First-principles data

DFT-r2SCAN predicts that the (0110) surface of YSi in P21/m (ending in Si over Y) has a work function of 3.6 eV.
r²SCAN with HSE06 band edges predicts that a lithium substitutional on zinc in rhombohedral KZn4P3 in No. 166 (crystallographic site 6c, frac. coords. [0, 0, 0.2]) has a transition level above valence band (0/-1) of 0.01 eV and a transition level below conduction band (0/-1) of 1.19 eV.